We ran r²SCAN+rVV10 with HSE06 band edges on a KAlF4(001) (P4/mbm)/SnO2(100) (P4_2/mnm) junction and found that its VBM of KAlF4 relative to SnO2 is 1.87 eV and its CBM of KAlF4 relative to SnO2 is 8.71 eV.